Simulation summary

Task: estimate the TM result for AsInSeZn in R3m (+0.5% biaxial strain in the (0001) plane) (remark: doubtful: the cell isn't fully relaxed).
Answer: volume per atom 26 Å3/atom

Task: estimate the r2SCAN+rVV10 result for CaI6Zr in C2/c.
Answer: Zr quadrupolar coupling magnitude 3.89 MHz and Zr NQR frequency ν_NQR (highest line) 1.11 MHz

Task: estimate the HSE06 + SOC result for electrons in AlH5Sr in Pbcm.
Answer: thermopower S with 1e+18 carriers/cm³ at room temperature -459 μV/K, thermopower S with 1e+19 carriers/cm³ at room temperature -264 μV/K and thermopower S with 1e+20 carriers/cm³ at room temperature -98 μV/K

Q: What does HSE06 give for NbRbTe2 in P63/mmc?
A: The calculated VBM–CBM gap is 1.0 eV.

Q: What does WC give for ordered Mg0.4Cd0.6S0.6Te0.4(11-20) in R3m (4.3 Å film) (remark: doubtful: it includes the strain energy of another functional's geometry)?
A: The specific surface energy is 0.3 J m-2.

Q: What does HSE06 give for Fe4HfSi3 in P4/mmm?
A: The volume per atom is 11 Å3/atom.

Task: estimate the r2SCAN result for LaCu2Zn2 in I4/mmm.
Answer: mean Bader basin volume V_Bader of La 22.2 Å3, mean Bader basin volume V_Bader of Cu 17.5 Å3 and mean Bader basin volume V_Bader of Zn 16.7 Å3

Task: estimate the PBEsol+SOC result for O8Sn2TiV in Immm (remark: doubtful: it includes the strain energy of another functional's geometry).
Answer: energy relative to the composition-weighted average of VSnO4 and TiSnO4 in their Cmmm forms 5.898 meV atom⁻¹

Task: estimate the Boltzmann equation in r2SCAN, with Si's mass set to 72.6 result for Na2O4SiZn in Pc (temperature: 300, mass of: Si, mass: 72.6).
Answer: wave-like tunneling fraction of the lattice thermal conductivity at room temperature from the Boltzmann transport equation in r2SCAN with the mass of one element altered 6.91 %, four-phonon contribution to the total scattering rate of heat-carrying phonons at room temperature with one element's mass modified (BTE, r2SCAN) 11.2 %, Λ50 at room temperature (phonon BTE, r2SCAN, mass of one element changed) 54.2 nm, κL along a at room temperature (BTE, r2SCAN, one element's mass modified) 5.24 W/m·K, κl,b (300 K, BTE, r2SCAN, mass substitution on one element) 4.30 W/m·K and r²SCAN Boltzmann transport lattice thermal conductivity κ_lat along c at room temperature with an artificial mass for one element 5.82 W/m·K

Q: What does HSE06 give for CaSn2S3 in P-3m1 (remark: without LO-TO splitting)?
A: The highest-frequency Γ mode without LO–TO splitting is 263 cm^-1.

Q: What does r2SCAN give for AgInSr2 in Fm-3m?
A: The R(450 nm) is 53 %, the R(550 nm) is 50 %, the R(633 nm) is 36 % and the R(650 nm) is 36 %.

Q: What does rVV10 give for NbS2Se2W in P-6m2?
A: The lowest q = 0 optical phonon frequency ν_opt (minus sign if imaginary) is 21.05 cm^-1.